Computed values

Q: What does r2SCAN+rVV10 give for Ba2IrPdN (P4/mmm)?
A: The formation energy per atom is -0.61 eV per atom.

Task: estimate the r2SCAN result for Sr3WO6 (tristrontium tungstate) (C2/m, no. 12).
Answer: formation energy per atom -2.99 eV per atom